Calculated properties

Ga7AlSb8 (space group F-43m)
functional: r2SCAN+rVV10
gravimetric heat capacity at constant volume (298 K): 0.253 J/(g K)

MgIn2GeP4 (space group Pmn21)
functional: DFT (r2SCAN)
calculated smallest valence-to-conduction band separation at the same k-point: 1.74 eV
calculated electronic band gap Eg with SOC included: 1.70 eV

Sr(SCN)2 (space group C2/c), S vacancy, in equilibrium with the phases into which the crystal would decompose
functional: r2SCAN with HSE06 band edges
remark: further charges may be stable
energy of defect formation with the Fermi level at the gap centre: 1.51 eV

W₂Ti (space group P3̄m1, trigonal)
functional: DFT (r2SCAN)
Ti 3d partial density of states at the Fermi level per eV per Ti atom: 1.05
W 5d partial density of states at the Fermi level per eV per W atom: 0.43

CsCO₂N₅ (space group C2/c, monoclinic), p-type conduction
functional: r2SCAN with spin–orbit coupling
remark: The holes are so heavy that they may hop rather than move in bands, which the calculation assumes
300 K Seebeck coefficient when doped to 1e+18 carriers per cubic centimeter: 862 μV/K
300 K Seebeck coefficient when doped to 1e+19 carriers per cubic centimeter: 663 μV/K
300 K Seebeck coefficient when doped to 1e+20 carriers per cubic centimeter: 465 μV/K
300 K Seebeck coefficient when doped to 1e+21 carriers per cubic centimeter: 264 μV/K

VCrO₄ (space group P2₁, monoclinic)
functional: r2SCAN+U
energy above the convex hull: 37 meV/atom
volumetric mass density: 4.64 g/cm3

ordered In₀.₈₇₅Al₀.₁₂₅ (space group Fm3̄m, cubic)
functional: DFT (r2SCAN)
C_abs/V of a small sphere in water (400–700 nm): 2.8 μm²/μm³
C_abs/V of a small sphere in water (700–1350 nm): 0.96 μm²/μm³

In₄AgCa₅ (space group P4/mmm, tetragonal)
functional: DFT (r2SCAN)
Ca 3d partial density of states at the Fermi level per eV per Ca atom: 0.39
Ag 4d partial density of states at the Fermi level per eV per Ag atom: 0.026
In 5s partial density of states at the Fermi level per eV per In atom: 0.048
In 5p partial density of states at the Fermi level per eV per In atom: 0.49

RuOF (space group P4₂/m, tetragonal)
functional: r2SCAN and HSE06
frequency ω of the strongest infrared-active mode: 425 1/cm
integrated IR intensity (strongest peak): 667 km/mol
sum of infrared (IR) band intensities: 1410 km/mol
highest LO frequency of the IR-active modes: 758 1/cm

alpha-PtO₂ (space group P6₃mc, hexagonal), (0001)-plane biaxial strain: -1%
functional: HSE06+D3(BJ)
calculated lowest direct band-gap energy E_dir: 3.574 eV

Ba(ClO₄)₂·3H₂O (space group P6₃/m, hexagonal), (112̄2) slab, outermost layer O, subsurface a half-occupied layer of H and 2 O, from the bulk band edges
functional: DFT (r2SCAN)
surface ionization potential: 8.17 eV

MnY₃Ca₃S₈ (space group R3̄m, rhombohedral)
functional: DFT (r2SCAN)
Vzz(Mn): 0.20 ×10²¹ V/m²
quadrupole asymmetry parameter for manganese: 0.00
magnitude of the Mn quadrupole coupling constant: 1.58 MHz
highest ν_NQR(Mn): 0.475 MHz